DFT-r2SCAN run on amorphous B44Si39Ge17 oxide (remark: a learned potential made the glass) finished: static dielectric constant = 3.86
DFT-r2SCAN run on Mn₂Co₂IrPdAl₂ (space group #115) finished: sizes of spin moments (with spin-orbit coupling, Mn) = 3.45 μB, sizes of spin moments (with spin-orbit coupling, Co) = 1.32 μB, sizes of spin moments (with spin-orbit coupling, Pd) = 0.23 μB, net spin moment (with spin-orbit coupling) = 9.25 μB per formula unit